| crystal | symmetry | theory | remark | result |
|---|---|---|---|---|
| ScAl2N3 | I-4m2, No. 119 | PET-OMAD-S (machine-learned potential) | - | unit cell volume (12 atoms) 139.7 Å³ |
| LiGePSe | R3m, No. 160 | r2SCAN | - | unit cell volume (hexagonal axes, Z = 3) 257.9 Å³ |
| sodium metasilicate | Cmc21, No. 36 | PBEsol | - | unit cell volume (24 atoms) 309.1 Å³; volume per atom 12.88 Å³ |
| NbVNi6 | C2/m, No. 12 | PBEsol | - | unit cell volume 181.4 Å³; number of formula units Z 2 |
| B2 FeCo | - | PBE+rVV10L | - | unit cell volume 22.71 Å³; number of atoms in the cell 2; volume per atom 11.35 Å³ |
| Al3GaS2Se4 | P1, No. 1 | PBEsol | doubtful: it relaxed to a cell whose proportions differ from the given one's by over 8% | unit cell volume 236.4 Å³; number of atoms in the cell 10 |
| Nb2TaAu2 | I4/mmm | PET-MAD-S 1.6 (machine-learned potential) | - | unit cell volume (10 atoms) 177.0 Å³ |
| BaCaBiAmO6 | P-1 | r2SCAN | - | unit cell volume (20 atoms) 316.0 Å³ |
| Ca3EuPt2Si6 | P6/mmm | r2SCAN | - | unit cell volume (12 atoms) 248.2 Å³ |
| Ga3AlSb4 | Amm2 | LDA | - | unit cell volume (16 atoms) 446.9 Å³ |
| CrMo31O48 | R3 | r²SCAN+U | - | unit cell volume (hexagonal axes, Z = 3) 2870 Å³; volume per atom 11.96 Å³ |
| CdSc2O4 | Pnma, No. 62 | r2SCAN | - | unit cell volume (Z = 4) 326.8 Å³ |
| Mg4GeSe4S | Cm | r2SCAN | - | unit cell volume 408.4 Å³; number of atoms in the cell 20 |
| Ga3BAs4 | R3m, No. 160 | GFN1-xTB (tight binding) | - | unit cell volume (hexagonal axes) 509.6 Å³; number of formula units Z 3 |
| CaCeV2O8 | I-4m2, No. 119 | HSE06 | - | unit cell volume 325.7 Å³; number of formula units Z 2 |
| Ba7Ta6O21 | C2/m, No. 12 | r2SCAN | - | unit cell volume 1065 Å³; number of formula units Z 2 |